When CsCuSe (Cmcm, no. 63) is calculated with DFT-PBEsol, the unit cell volume (12 atoms) is 422.9 Å³ and the volume per atom is 35.24 Å³. When Mo2Co3Rh3 (Pm, no. 6) is calculated with DFT-r2SCAN, the unit cell volume is 103.8 Å³, the number of atoms in the cell is 8 and the volume per atom is 12.98 Å³.